compound & space group & functional & result \\
\hline
tantalum & Fm-3m, cubic & r2SCAN & unit cell volume 74.92 Å³; number of atoms in the cell 4 \\
AlNi2 & P-3m1, trigonal & r2SCAN & unit-cell volume 34.02 Å³; number of formula units Z 1 \\